When Co5Ge (C2/m, #12) is calculated with DFT (r2SCAN), the magnetic moment is 8.38 μB/formula unit.

We ran r2SCAN+U on Rb2PbCl6 (Fm-3m) and found that its magnetic moment is 0.00 μB/formula unit.

We ran DFT (PBEsol) on VO2(R) and found that its magnetic moment is 0.99 μB/formula unit.

When Pt3Co (P4/mmm, #123) is calculated with DFT (LDA), the magnetic moment is 2.77 μB/formula unit.

When SnGeB6 (Imma, #74) is calculated with hybrid DFT (HSE06), the magnetic moment is 0.00 μB/formula unit.

When VMoW2Te8 (P3m1, #156) is calculated with DFT (LDA) (remark: another spin order may be lower), the magnetic moment is 0.75 μB/formula unit.

We ran DFT (PBE) on Be4CeN4 (I4/m, #87) and found that its magnetic moment is 0.00 μB/formula unit.

We ran DFT (r2SCAN) on Sn3Ni13Te2 (I4/mmm, #139) and found that its magnetic moment is 0.00 μB/formula unit.

When Bi2Ca4As (I4/mcm, #140) is calculated with DFT (PBE), the magnetic moment is 0.00 μB/formula unit.

We ran r2SCAN+rVV10 on C9H10CuN6O (P-1, #2) and found that its magnetic moment is 1.00 μB/formula unit.

When MnZn2Y2O7 (P-421m, #113) is calculated with PBE+U (remark: another spin order may be lower), the magnetic moment is 3.0 μB/formula unit.

We ran DFT (r2SCAN) on hexagonal LiZnSb (P63mc) and found that its magnetic moment is 0.00 μB/formula unit.

We ran DFT (PBE) on Cu3Tl4F12 (P-1, #2) and found that its magnetic moment is 1.00 μB/formula unit.

When AcInNb2O7 (Amm2) is calculated with DFT (r2SCAN), the magnetic moment is 0.00 μB/formula unit.

When CuYTe2 (R-3m, #166) is calculated with DFT (r2SCAN), the magnetic moment is 0.00 μB/formula unit.

We ran DFT (r2SCAN) on TmP (Fm-3m) (remark: 4f moments left out) and found that its magnetic moment is 0.00 μB/formula unit.